DFT results

Ca₂RhCu (P2₁/m, monoclinic) / r2SCAN / Ca-3d N(E_F) per eV per Ca atom 0.25 / Rh-4d N(E_F) per eV per Rh atom 0.39 / Cu-3d N(E_F) per eV per Cu atom 0.086
Y₃RhPt₂InGe₂ (Amm2, orthorhombic) / r2SCAN / Y-4d N(E_F) per eV per Y atom 0.49 / Rh-4d N(E_F) per eV per Rh atom 0.35 / Pt-5d N(E_F) per eV per Pt atom 0.15 / In-5s N(E_F) per eV per In atom 0.013 / In-5p N(E_F) per eV per In atom 0.46 / Ge-4s N(E_F) per eV per Ge atom 0.016
Nb4AuC2O (P-6m2) / r2SCAN / Nb-4d N(E_F) per eV per Nb atom 0.59 / Au-5d N(E_F) per eV per Au atom 0.15 / C-2p N(E_F) per eV per C atom 0.070 / O-2p N(E_F) per eV per O atom 0.098
SrNi₄Si₄ (P4₂/nmc, tetragonal) / r2SCAN / Sr-4d N(E_F) per eV per Sr atom 0.29 / Ni-3d N(E_F) per eV per Ni atom 0.39 / Si-3p N(E_F) per eV per Si atom 0.25
GeVSe₃ (P2₁/m, monoclinic) / r²SCAN+rVV10 / Ge-4s N(E_F) per eV per Ge atom 0.018 / Ge-4p N(E_F) per eV per Ge atom 0.018 / V-3d N(E_F) per eV per V atom 0.23 / Se-4p N(E_F) per eV per Se atom 0.048
FeNiCu (Imm2, orthorhombic) / r2SCAN / Fe-3d N(E_F) per eV per Fe atom 0.57 / Ni-3d N(E_F) per eV per Ni atom 0.42 / Cu-3d N(E_F) per eV per Cu atom 0.10
Ho₂PdGe₆ (Amm2, orthorhombic) / r2SCAN / Ho-5d N(E_F) per eV per Ho atom 0.31 / Pd-4d N(E_F) per eV per Pd atom 0.10 / Ge-4s N(E_F) per eV per Ge atom 0.028 / Ge-4p N(E_F) per eV per Ge atom 0.17
Hf₅Al₃C (P6₃/mcm, hexagonal) / r2SCAN / Hf-5d N(E_F) per eV per Hf atom 0.91 / Al-3p N(E_F) per eV per Al atom 0.29 / C-2p N(E_F) per eV per C atom 0.23
Rb₈Au₅Br (I4̄, tetragonal) / r2SCAN / Au-5d N(E_F) per eV per Au atom 0.010 / Br-4p N(E_F) per eV per Br atom 0.093
Sc₄VRu₅ (P4/mmm, tetragonal) / r2SCAN / Sc-3d N(E_F) per eV per Sc atom 0.34 / V-3d N(E_F) per eV per V atom 0.49 / Ru-4d N(E_F) per eV per Ru atom 0.40
MgTiRh₂ (Fm3̄m, cubic) / r2SCAN / Ti-3d N(E_F) per eV per Ti atom 0.22 / Rh-4d N(E_F) per eV per Rh atom 0.091
Sc2MgRh5B2 (P4/mbm) / r2SCAN / Sc-3d N(E_F) per eV per Sc atom 0.48 / Rh-4d N(E_F) per eV per Rh atom 0.35 / B-2p N(E_F) per eV per B atom 0.21
PdPt₆Zn₂ (C2/m, monoclinic) / r2SCAN / Pd-4d N(E_F) per eV per Pd atom 0.89 / Pt-5d N(E_F) per eV per Pt atom 1.02 / Zn-3d N(E_F) per eV per Zn atom 0.013
Pt3InB (R-3m) / r2SCAN / Pt-5d N(E_F) per eV per Pt atom 0.18 / In-5s N(E_F) per eV per In atom 0.12 / In-5p N(E_F) per eV per In atom 0.24 / B-2p N(E_F) per eV per B atom 0.15
FeNi₃ (C2/m, monoclinic) / r2SCAN / Fe-3d N(E_F) per eV per Fe atom 0.66 / Ni-3d N(E_F) per eV per Ni atom 0.91
AuSnP₂ (C2/m, monoclinic) / r2SCAN / Au-5d N(E_F) per eV per Au atom 0.098 / Sn-5s N(E_F) per eV per Sn atom 0.072 / Sn-5p N(E_F) per eV per Sn atom 0.47 / P-3p N(E_F) per eV per P atom 0.096
Ag₂MgAlTe₄ (I4̄, tetragonal) / r²SCAN+rVV10 / Ag-4d N(E_F) per eV per Ag atom 0.52 / Al-3p N(E_F) per eV per Al atom 0.053 / Te-5s N(E_F) per eV per Te atom 0.008 / Te-5p N(E_F) per eV per Te atom 1.38
MnPd₁₄Sn (P4/mmm, tetragonal) / r2SCAN / Mn-3d N(E_F) per eV per Mn atom 0.10 / Pd-4d N(E_F) per eV per Pd atom 1.02 / Sn-5s N(E_F) per eV per Sn atom 0.096 / Sn-5p N(E_F) per eV per Sn atom 0.28
Ta₃Zn₃C (Fd3̄m, cubic) / r2SCAN / Ta-5d N(E_F) per eV per Ta atom 0.57 / Zn-3d N(E_F) per eV per Zn atom 0.012 / C-2p N(E_F) per eV per C atom 0.074
Y₃Cu₂Zn₇ (R3̄m, rhombohedral) / r2SCAN / Y-4d N(E_F) per eV per Y atom 1.19 / Cu-3d N(E_F) per eV per Cu atom 0.10 / Zn-3d N(E_F) per eV per Zn atom 0.013
Ag₁₃Al₃ (Amm2, orthorhombic) / r2SCAN / Ag-4d N(E_F) per eV per Ag atom 0.050 / Al-3p N(E_F) per eV per Al atom 0.51
Pd₈In₂S (Immm, orthorhombic) / r2SCAN / Pd-4d N(E_F) per eV per Pd atom 0.37 / In-5s N(E_F) per eV per In atom 0.086 / In-5p N(E_F) per eV per In atom 0.30 / S-3p N(E_F) per eV per S atom 0.64
MgCuZn₁₁ (C2/m, monoclinic) / r2SCAN / Cu-3d N(E_F) per eV per Cu atom 0.095 / Zn-3d N(E_F) per eV per Zn atom 0.009
La₄Pd₉Al₂₄ (P1̄, triclinic) / r2SCAN / La-5d N(E_F) per eV per La atom 0.43 / La-4f N(E_F) per eV per La atom 0.044 / Pd-4d N(E_F) per eV per Pd atom 0.083 / Al-3p N(E_F) per eV per Al atom 0.17